{"compound": "RbPTeO5", "space_group": "P-1", "method": "r2SCAN + spin-orbit coupling", "spin splitting of the valence band [meV]": 0.00, "α (VB spin splitting) [eV Å]": 0.00, "conduction band spin-splitting energy [meV]": 0.00, "conduction band spin splitting parameter α_c [eV Å]": 0.00}
{"compound": "Ca2AgO2Cl", "space_group": "R-3m", "method": "r²SCAN", "enthalpy of formation [eV/atom]": -2.35}
{"compound": "hafnon (hafnium silicate)", "system": "(F_O + Al_Si) complex", "method": "HSE06", "ε(0/+1) − E_v [eV]": 0.19, "donor ionization energy (0/+1) [eV]": 7.05}
{"compound": "CuBe18BSe16S4", "space_group": "P-42m", "system": "temperature: 300", "method": "r²SCAN", "lattice contribution to the c-axis thermal conductivity at room temperature from Boltzmann transport theory at the r2SCAN level [W/(m K)]": 20.77, "r2SCAN isotope effect P = (κ_pure − κ_nat)/κ_nat on the lattice thermal conductivity at room temperature [%]": 21.1}
{"compound": "Si0.95Li0.05O1.925 glass", "method": "r2SCAN+rVV10", "remark": "a learned potential made the glass; this method failed its lab check; its conductivities tend to be low", "vibrational thermal conductivity at 100 K in the Allen–Feldman model [W/(m K)]": 0.474, "vibrational thermal conductivity at 150 K in the Allen–Feldman model [W/(m K)]": 0.664, "vibrational thermal conductivity at 200 K in the Allen–Feldman model [W/(m K)]": 0.797, "vibrational thermal conductivity at 250 K in the Allen–Feldman model [W/(m K)]": 0.893, "vibrational thermal conductivity at 400 K in the Allen–Feldman model [W/(m K)]": 1.06, "vibrational thermal conductivity at 500 K in the Allen–Feldman model [W/(m K)]": 1.13}
{"compound": "platinum(IV) sulfate", "space_group": "C2/m", "system": "holes in the valence band", "method": "HSE06 + spin-orbit coupling", "remark": "The holes are so heavy that they may hop rather than move in bands, which the calculation assumes", "largest ratio of power factor to scattering time at room temperature [×10¹⁰ W/(m K² s)]": 15, "largest ratio of power factor to scattering time at 600 K [×10¹⁰ W/(m K² s)]": 16, "largest ratio of power factor to scattering time at 900 K [×10¹⁰ W/(m K² s)]": 15}
{"compound": "rubidium lead vanadium sulfide (RbPbVS4)", "space_group": "P21/m", "method": "r2SCAN+rVV10", "nearest-neighbour V–S distance [Å]": 2.14, "nearest-neighbour Pb–S distance [Å]": 2.89, "nearest-neighbour Rb–S distance [Å]": 3.34}
{"compound": "UCu4Ag", "space_group": "F-43m", "method": "r²SCAN", "calculated E_g^SOC [eV]": 0.00, "experiment": "band gap = 0 eV (a metal, no gap)"}
{"compound": "CaSbO3", "space_group": "R-3", "system": "+4.5% shear strain between [11-20] and [0001]", "method": "PBEsol", "median optical transition energy [eV]": 5.666, "strain-induced change in total energy [meV per atom]": 4.777, "tangential stress [GPa]": 2.457}
{"compound": "HgSbP", "space_group": "P3m1", "method": "Meep, on r2SCAN+rVV10", "wire-grid polarisation extinction ratio for 193 nm light [dB]": 7.9, "wire-grid polarizer transmittance at 193 nm [%]": 26}
{"compound": "Mg4Mo2O9", "space_group": "P-3c1", "method": "HSE06", "calculated direct band gap [eV]": 1.53, "calculated E_g^SOC [eV]": 1.46, "ρ [g/cm3]": 4.61}
{"compound": "S in place of Ge or Si at the interface of CoSi2(001) on Si0.5Ge0.5(001)", "system": "0.81×10¹⁴ per cm²", "method": "r²SCAN", "remark": "another sort of site lies lower; a nearly equal site gives another shift; the contact is strongly strained; an idealized interface; this method failed its lab check", "interfacial segregation energy relative to bulk Si0.5Ge0.5 [eV]": -1.85, "interfacial segregation energy relative to bulk CoSi2 [eV]": -1.02}
{"compound": "P42/mnm FeGa3(001) on I4/mcm KN3(001)", "method": "r2SCAN+rVV10", "work of separation [J/m2]": 0.425, "shortest interatomic distance across the interface [Å]": 2.11, "potential step due to the interface dipole [eV]": 0.611}
{"compound": "cesium potassium magnesium bromide (CsK2MgBr5)", "space_group": "Immm", "method": "r2SCAN+rVV10", "magnitude of C_Q(K) [MHz]": 1.43, "highest K NQR frequency [MHz]": 0.727, "Mg-site V_zz [×10²¹ V/m²]": 0.109, "quadrupole asymmetry parameter for magnesium": 0.76, "magnitude of C_Q(Mg) [MHz]": 0.524, "highest Mg NQR frequency [MHz]": 0.144}
{"compound": "Nb5Ag intermetallic", "space_group": "P4/mmm", "method": "r²SCAN", "mean density of states in a window of roughly ±0.2 eV centred on E_F [states/eV per atom]": 0.960}
{"compound": "MgCu5Ga7", "space_group": "Imm2", "method": "r²SCAN", "optical absorption per unit volume of a small spherical particle in water between 400 and 700 nm [μm²/μm³]": 8.5, "optical absorption per unit volume of a small spherical particle in water between 700 and 1350 nm [μm²/μm³]": 2.1}